{"formula": "Mg₃ZnS₄", "sg": "R3̄m", "xc": "DFT (LDA)", "volume of the unit cell (hexagonal axes) [Å³]": 403.2, "number of formula units Z": 3}
{"formula": "Fe", "sg": "Fm-3m", "xc": "MEAM (force field)", "cell volume V (4 atoms) [Å³]": 47.09}
{"formula": "mercury(II) arsenate", "sg": "Cmce", "xc": "DFT-HSE06", "volume of the unit cell (52 atoms) [Å³]": 798.2}
{"formula": "C₈H₁₂O₄", "sg": "P1̄", "xc": "rVV10", "cell volume V [Å³]": 190.0, "number of atoms in the cell": 24}
{"formula": "SnSi₅Ge₆", "sg": "P3m1", "xc": "DFT-r2SCAN", "unit cell volume [Å³]": 270.2, "number of atoms in the cell": 12}
{"formula": "bismuthinite (bismuth sulfide)", "sg": "Pnma", "xc": "r2SCAN+D3(BJ)", "unit cell volume (20 atoms) [Å³]": 500.1, "volume per atom [Å³]": 25.00}
{"formula": "Cs₄Ba₅Na₃", "sg": "Amm2", "xc": "DFT (LDA)", "volume of the conventional unit cell [Å³]": 1444, "number of formula units Z": 2}
{"formula": "CsCl-type LaHg", "sg": "Pm-3m", "xc": "DFT-PBEsol", "cell volume (Z = 1) [Å³]": 56.71}
{"formula": "Pt₃AgSn₄", "sg": "P6₃/mmc", "xc": "DFT-r2SCAN", "volume of the conventional unit cell (Z = 2) [Å³]": 334.9}
{"formula": "barium iron tantalate", "sg": "Fm3̄m", "xc": "HISS", "remark": "not the ground state", "cell volume [Å³]": 525.4, "number of atoms in the cell": 40}
{"formula": "Mn₂AlO₂(PO₄)", "sg": "C2", "xc": "r2SCAN+U", "conventional cell volume [Å³]": 476.0, "number of atoms in the cell": 40}
{"formula": "LiNiBe₅", "sg": "P6̄m2", "xc": "DFT-r2SCAN", "volume of the unit cell [Å³]": 60.97, "number of atoms in the cell": 7, "volume per atom [Å³]": 8.710}